Calculated properties

When ordered Mg0.5Cd0.25Zn0.25Se (P-42m, no. 111) is calculated with r²SCAN, the softest optical mode frequency at q = 0 (negative if unstable) is 55.32 cm^-1, the mean electronic dielectric constant ε∞ is 5.217, the long-wavelength index of refraction (isotropic average) is 2.284 and the optical birefringence (extraordinary minus ordinary) is -0.029.